First-principles data

NiGaSn (space group F-43m); r2SCAN, quasi-harmonic to first order, at constant pressure, with the electrons' part, if any; r2SCAN isobaric heat capacity at 300 K: 74.1 J/(mol K)
monoclinic Se₂O₅ (diselenium pentoxide) (space group P2₁/c, monoclinic); r2SCAN+rVV10; Cv (T = 50 K): 34.3 J/(mol K); Cv (T = 100 K): 66.5 J/(mol K); Cv (T = 200 K): 107.1 J/(mol K); Cv (T = 298 K): 129.5 J/(mol K); Cv (T = 600 K): 158.2 J/(mol K); Cv (T = 1000 K): 168.0 J/(mol K)